Calculated properties

When In3Fe2Sr in Cmcm, no. 63 is calculated with DFT (r2SCAN), the volume is 22.8 Å³ per atom. We ran r2SCAN+rVV10 on C10H8CuN10 in P21/c, no. 14 and found that its volume is 10.9 Å³ per atom.